Simulation summary

[HSE] CuZnF4 in I-4: calculated Eg^dir = 5.78 eV
[r²SCAN] La3Pt7Si4 in C2/m: interband ε2 averaged over 800–2500 nm = 34
[GGA-PBEsol] BeHgZnTe3 in Imm2 (remark: doubtful): static εr = 14.2
[r2SCAN+U] NiVO4 in Imma: mean atomic volume = 9.9 Å3/atom
[HSE06+SOC] interface of In0.0625Al0.5Ga0.4375N with GaN (substrate: GaN(0001)) (remark: this method failed a lab check: barrier for holes): band offset VBM(first layer) − VBM(second layer) = -0.217 eV
[r²SCAN] Ag4SbSe in P4/mmm: ΔHf = 0.01 eV/atom
[r2SCAN+rVV10] C2/m HgCdO2(100) on Pm-3m Ca3PN(110): separation work = 1.18 J m-2, minimum atom–atom distance between film and substrate = 2.25 Å
[r²SCAN] stillwellite-type BaBAsO5: 1D u_rms(Ba) at 298 K = 0.090 Å, 1D u_rms(B) at 298 K = 0.081 Å, 1D u_rms(As) at 298 K = 0.080 Å, 1D u_rms(O) at 298 K = 0.113 Å